Compound & Symmetry & Case & Theory & Result \\
\hline
BaMn(AsO$_{4}$)$_{2}$ & #12 & - & r2SCAN+U & gap slope with pressure 29.3 meV/GPa; calculated gap slope with log volume -1.70 eV; calculated least direct gap slope with log volume -1.55 eV; log moment slope with log volume 0.20; hydrostatic bulk modulus 57.8 GPa \\
Y$_{2}$Hf$_{2}$O$_{7}$ & #40 & spin-unpolarized & r²SCAN & density 7.59 g/cm³; cohesive energy 7.55 eV/atom \\
La3Y4S8 & C2/m & (110) surface, ending in La2Y over 4 S & r²SCAN & work function 3.26 eV \\
Ti3Pd2Al3 & Pmmm & - & r²SCAN & field gradient Vzz (Pd) 5.73 ×10²¹ V/m²; field gradient's asymmetry (Pd) 0.32; quadrupole coupling size (Pd) 91.5 MHz; highest NQR line (Pd) 26.9 MHz \\